First-principles data

YNi2RhGa4 (R-3m) by r²SCAN -> plasma frequency 4.21 eV, rms Fermi velocity 5.10 ×10⁵ m/s, resistivity times mean free path 15.1 ×10⁻¹⁶ Ω m², lowest plasma frequency 2.73 eV, highest plasma frequency 4.78 eV, resistivity times mean free path along best axis 12.2 ×10⁻¹⁶ Ω m²
Y5Rh2Pt (Fmmm), neutral Rh vacancy, 32-atom cell, from the pure elements by r²SCAN -> formation energy 2.43 eV
SrAlSi (I4_1md) by rSCAN (remark: doubtful: it includes the strain energy of another functional's geometry) -> formation energy -0.43 eV per atom
cubic La2Zr2O7(110) with a cubic BP(110) overlayer by r2SCAN+rVV10 with HSE06 band edges -> valence offset (film less substrate) 2.43 eV, conduction offset (film less substrate) -1.17 eV
tetragonal YSi2(001)/SiO2(001) [I-42d] by r2SCAN+rVV10 -> shortest distance across 1.71 Å, interface dipole -1.79 eV
AuCu2GeTe4 (I-42m), +3% biaxial strain parallel to (001) by HSE -> density of states within about 0.2 eV of the Fermi level 0.463 states/eV per atom
Ba2Ag4In5 (Fmmm) by r²SCAN -> volume 26.8 Å³ per atom
paramontroseite vanadium(IV) oxide, (100) surface, film thickness 13.9 Å by r²SCAN -> calculated band gap 0.00 eV; vs measured: bulk VO2 (monoclinic): band gap = 0.7 eV (semiconducting phase below 68 C)
Mg3Pd2Cu (P4/mmm) by r²SCAN -> nearest neighbours (Mg–Cu) 2.71 Å, nearest neighbours (Mg–Pd) 2.72 Å
C15H13N5O2 (Pc) by r2SCAN+rVV10 -> mean Bader charge (C) 0.25 e, mean Bader charge (H) 0.16 e, mean Bader charge (O) -1.22 e, mean Bader charge (N) -0.67 e
Na3Ba3As2P (P-62m) by r2SCAN+SOC -> valence spin splitting 0.00 meV, conduction spin splitting 0.00 meV
NbRuIrCo (Pmmm) by r²SCAN -> formation energy -0.30 eV per atom
ScWO4 (Cmmm) by r2SCAN+U -> mean on site force constant (Sc) 229 N/m, mean on site force constant (W) 502 N/m, mean on site force constant (O) 224 N/m
Ba2La2MnW2O12 (R-3m) by r2SCAN+U -> energy above hull 41 meV/atom, density 7.49 g/cm³
C22H13BrO3 (P-1) by r2SCAN+rVV10 -> energy above hull 238 meV/atom, cohesive energy 5.47 eV/atom, density 1.68 g/cm³
TlPbUCl6 (P-31c) by r2SCAN+U -> calculated band gap 2.24 eV